Simulation summary

Crystal & Symmetry & Method & Energy per atom referenced to the I-4 atomic arrangement [meV/atom] \\
\hline
Hg2MgZnSe4 & Ama2 & HSE06 hybrid DFT & 0.471 \\
orthorhombic CuAg₂PS₄ & No. 39 & HSE06 hybrid DFT & 0.659 \\